r²SCAN+U run on ErCu3Fe4O12 [Im-3] (remark: 4f levels left out) finished: energy above the convex hull = 56 meV/atom, volumetric mass density = 6.45 g cm⁻³, non-4f contribution to the total magnetic moment = 0.00 μB per formula unit
r²SCAN+rVV10 run on Sr2CdBiAs [Cmc21] finished: energy above the convex hull = 12 meV/atom, cohesive energy per atom = 3.17 eV atom⁻¹, volumetric mass density = 6.09 g cm⁻³, ΔEf with SOC = -0.998 eV atom⁻¹